First-principles data

Formula  Space group  Theory  Result
BiWN3  R3c  DFT (r2SCAN)  unit cell volume (hexagonal axes, Z = 6) 395.4 Å³
AlF$_{10}$Fe$_{2}$Ga  #12  DFT (LDA)  cell volume (28 atoms) 319.2 Å³; volume per atom 11.40 Å³